CaFeNP(100) in P4/nmm, #129, 7.3 Å film by DFT-PBEsol => E_surf 1.9 J/m²
CaGe2PtRu in I-4m2, #119 by DFT (r2SCAN) => ε″ (interband, 0.5 eV) 14, ε″ (interband, 0.75 eV) 23, ε″ (interband, 1 eV) 19, ε″ (interband, 1.25 eV) 16, ε″ (interband, 1.5 eV) 20, ε″ (interband, 2 eV) 16
BFeSi in C2/m, #12 by DFT (r2SCAN) => shear modulus 156 GPa, E-modulus 376 GPa
beta-Lu2O7Si2, at 16 GPa by DFT-PBEsol => lowest zone-center optical phonon frequency (negative if imaginary) 85.21 cm⁻¹, mean high-frequency relative permittivity 3.434, long-wavelength refractive index n∞ averaged over polarisation directions 1.853; vs observed: Lu2O7Si2 (C2/m): refractive index = 1.74 (Ce-doped)